Simulation summary

Compound	Symmetry	Method	Result
monoclinic Hf8C4N3	C2/m	r2SCAN	unit cell volume (Z = 2) 386.1 Å³
rhombohedral PdRhO2	R-3m	r2SCAN	unit cell volume (hexagonal axes) 144.5 Å³; number of formula units Z 3